DFT results

* TiGa4 (Im-3m): PBEsol+DMFT Sommerfeld constant 15.375 mJ/(mol K²)
* VNiPtSi₃ (I2₁2₁2₁, no. 24): PBEsol+DMFT Sommerfeld constant 13.260 mJ/(mol K²)